{"compound": "monoclinic CaMn2AsO4", "space_group": "C2", "method": "r²SCAN+U", "density [g/cm³]": 4.43}
{"compound": "SrYGa3O7", "space_group": "Cmm2", "system": "electrons", "method": "HSE06 + SOC", "thermoelectric power (TEP) at 900 K with doping of 1e+18 per cubic centimetre [uV/K]": -518, "thermoelectric power (TEP) at 900 K with doping of 1e+19 per cubic centimetre [uV/K]": -322, "thermoelectric power (TEP) at 900 K with doping of 1e+20 per cubic centimetre [uV/K]": -143}
{"compound": "triclinic Ag3Cu3P2S8", "space_group": "P1", "method": "DFT-r2SCAN", "electron density-of-states effective mass [m_e]": 0.26, "effective density of states in the conduction band at 300 K [per cm³]": 3.2e+18, "energy difference between the first and second conduction bands [eV]": 0.53, "hole effective mass m_p* [m_e]": 0.93, "m_dh* [m_e]": 0.94, "valence-band effective DOS at 300 K [per cm³]": 2.3e+19}
{"compound": "Ba2Ir3PdSn4", "space_group": "P-4m2", "method": "DFT-r2SCAN", "plasma frequency [eV]": 3.39, "rms Fermi velocity ⟨v_F²⟩^(1/2) [×10⁵ m/s]": 3.92, "product of resistivity and mean free path [×10⁻¹⁶ Ω m²]": 18.2, "lowest free-carrier plasma energy [eV]": 1.69, "maximum Drude plasma frequency [eV]": 3.98, "best-axis ρλ [×10⁻¹⁶ Ω m²]": 13.4}